{"compound": "Sc₂O₂S", "space_group": "P6₃/mmc", "system": "sulfur-on-oxygen antisite defect (S_O), at the defect's most favorable μ limit", "method": "r2SCAN with HSE06 band edges", "defect formation energy of the +2 charge state for E_F at the valence band edge [eV]": 2.59, "defect formation energy of the +1 charge state for E_F at the valence band edge [eV]": 2.20, "defect formation energy of the 0 charge state for E_F at the valence band edge [eV]": 2.31}
{"compound": "Re₂OCl₈", "space_group": "C2/m", "method": "r2SCAN+rVV10", "magnitude of m_s(Re) with SOC [μB]": 0.67}
{"compound": "CaNi₂Cu", "space_group": "R-3m", "method": "DFT (r2SCAN)", "volume [Å^3/atom]": 15}
{"compound": "Fe2Co3Ge", "space_group": "P-3m1", "method": "DFT (LDA)", "magnetic moment [μ_B/atom]": 1.5}
{"compound": "Ba₂VSe₃F₂", "space_group": "Pnma", "method": "DFT (r2SCAN)", "volume [Å^3/atom]": 25}
{"compound": "Sr₂YSbO₆", "space_group": "Fm-3m", "method": "DFT (r2SCAN)", "m*_DOS (electrons) [m₀]": 0.38, "electron effective density of states (Nc) at 300 K [cm⁻³]": 5.9e+18, "energy separation between the two lowest conduction bands [eV]": 0.95, "hole eff. mass [m₀]": 2.1, "density-of-states mass m_d* for holes [m₀]": 6.2, "effective density of states at the valence band edge at 300 K [cm⁻³]": 3.8e+20}
{"compound": "EuLu₂Po₄", "space_group": "P2/m", "method": "r2SCAN+rVV10", "saturation magnetisation μ_0M_s [T]": 0.32, "spin polarization ratio at the Fermi level [%]": 98}
{"compound": "K4LiNp3O12", "space_group": "Im-3m", "method": "DFT (r2SCAN)", "rigidity modulus [GPa]": 44.3, "Young's modulus (Y) [GPa]": 112, "Poisson's ratio": 0.27, "mass per unit volume [g/cc]": 5.77, "bulk modulus B [GPa]": 80.2, "universal elastic anisotropy (A_U)": 0.33}
{"compound": "Cd₂(OH)₃Cl", "space_group": "Pnma", "method": "DFT (r2SCAN)", "11 component of the elastic stiffness tensor in Voigt notation [GPa]": 57.2, "12 component of the elastic stiffness tensor in Voigt notation [GPa]": 19.5, "13 component of the elastic stiffness tensor in Voigt notation [GPa]": 27.2, "22 component of the elastic stiffness tensor in Voigt notation [GPa]": 55.8, "23 component of the elastic stiffness tensor in Voigt notation [GPa]": 33.6, "33 component of the elastic stiffness tensor in Voigt notation [GPa]": 53.0}
{"compound": "Ag₂CuAlS₄", "space_group": "I-4", "method": "DFT-PBEsol", "DOS within ~0.2 eV of E_F [states/eV per atom]": 0.754}
{"compound": "AgNCO", "space_group": "R3m", "method": "QSGW", "calculated smallest direct gap [eV]": 5.046}
{"compound": "K₂HgSn", "space_group": "Cmcm", "method": "DFT (r2SCAN)", "distance to the convex hull [meV atom⁻¹]": 0.0, "crystal binding energy relative to isolated atoms [eV per atom]": 1.69, "mass per unit volume [g/cc]": 4.39, "ΔE_f with SOC [eV per atom]": -0.350}